{"compound": "Cu2ZnSiTeS3", "space_group": "P1", "method": "r2SCAN+rVV10", "cell volume V [Å³]": 157.0, "number of formula units Z": 1}
{"compound": "In3Al3As5Sb", "space_group": "Cm", "method": "DFT-PBEsol", "cell volume V (24 atoms) [Å³]": 631.9}
{"compound": "ZrP", "space_group": "Fm-3m", "method": "DFT-PBE", "cell volume V [Å³]": 147.9, "number of atoms in the cell": 8}
{"compound": "CSi7", "space_group": "P-4m2", "method": "GFN1-xTB (tight binding)", "cell volume V [Å³]": 150.6, "number of formula units Z": 1}
{"compound": "HfZr3Si4", "space_group": "Pm", "method": "DFT (LDA)", "cell volume V [Å³]": 270.0, "number of atoms in the cell": 16, "volume per atom [Å³]": 16.88}
{"compound": "MgZr2", "space_group": "C2/m", "method": "DFT-PBEsol", "remark": "doubtful: it relaxed to a cell whose proportions differ from the given one's by over 8%", "cell volume V (6 atoms) [Å³]": 135.9}
{"compound": "Ni11Ge2BTe3", "space_group": "Amm2", "method": "DFT-r2SCAN", "cell volume V [Å³]": 513.4, "number of atoms in the cell": 34}
{"compound": "Cs2Au2CdBi2", "space_group": "I4/mmm", "method": "DFT-r2SCAN", "cell volume V (28 atoms) [Å³]": 1157}
{"compound": "Ca2ZnRuO6", "space_group": "C2/m", "method": "DFT-r2SCAN", "cell volume V (20 atoms) [Å³]": 229.8, "volume per atom [Å³]": 11.49}
{"compound": "BiAlO3", "space_group": "P2_1/m", "method": "r2SCAN+D3(BJ)", "cell volume V (Z = 2) [Å³]": 128.8, "volume per atom [Å³]": 12.88}
{"compound": "MgNiIn4", "space_group": "I4/mcm", "method": "r2SCAN+rVV10", "cell volume V [Å³]": 500.4, "number of formula units Z": 4}
{"compound": "Y3PdAg2", "space_group": "C2/m", "method": "DFT-r2SCAN", "cell volume V [Å³]": 275.6, "number of formula units Z": 2}
{"compound": "Sn2PbCd2S5", "space_group": "C2/m", "method": "DFT-PBEsol", "cell volume V (Z = 2) [Å³]": 452.4}
{"compound": "Mn", "space_group": "Im-3m", "method": "DFT-PBEsol", "cell volume V [Å³]": 20.77, "number of atoms in the cell": 2, "volume per atom [Å³]": 10.38}
{"compound": "SrN3Br", "space_group": "P2_1/m", "method": "r2SCAN+D3(BJ)", "cell volume V [Å³]": 179.5, "number of atoms in the cell": 10, "volume per atom [Å³]": 17.95}
{"compound": "TaAl", "space_group": "I41/amd", "method": "PET-OMAD-S (machine-learned potential)", "cell volume V (8 atoms) [Å³]": 131.2, "volume per atom [Å³]": 16.40}